First-principles data

crystal  symmetry  functional  result
BaPbCr2O8  I-4  HSE  unit-cell volume (Z = 2) 359.2 Å³
LaCd  R-3m  PET-MAD-S 1.6 (machine-learned potential)  cell volume V (hexagonal axes) 180.5 Å³; number of atoms in the cell 6
Zn2CdSe3  Cmc21  Stillinger-Weber (force field)  volume of the conventional unit cell (Z = 4) 583.7 Å³
Hg5S4Se  R3m  GGA-PBEsol  cell volume V (hexagonal axes) 786.1 Å³; number of formula units Z 3; volume per atom 26.20 Å³
GeBi2Se4  I-4m2  GGA-PBEsol  unit-cell volume 376.4 Å³; number of formula units Z 2; volume per atom 26.89 Å³
GaAl4P5  I-4  PET-MAD-S 1.6 (machine-learned potential)  cell volume 409.3 Å³; number of atoms in the cell 20
Cd2OSe  P4/nmm  HSE  volume of the unit cell 151.9 Å³; number of formula units Z 2
InGaO3  Cm  SevenNet-0 (machine-learned potential)  volume of the unit cell (Z = 4) 254.9 Å³